With PET-OMAD-S+D3(BJ) (machine-learned potential), we obtain for selenium dioxide (P2$_{1}$2$_{1}$2$_{1}$, #19) a volume of the unit cell of 165.6 Å³ and a number of atoms in the cell of 12.
Calculations on 211 MAX phase Nb$_{2}$AlC with PET-OMAD-S (machine-learned potential) yield a volume of the unit cell (8 atoms) of 114.7 Å³.